First-principles data

Task: estimate the DFT (r2SCAN) result for AsRh$_{2}$ (space group #225).
Answer: ZPE-induced relative change in equilibrium volume 0.36 % of volume, equilibrium volume at 300 K 15.50 Å3/atom, mass density at 300 K 10.03 g/cm3, static bulk modulus B$_{0}$ 209 GPa, B(0 K) 206 GPa and B(300 K) 201 GPa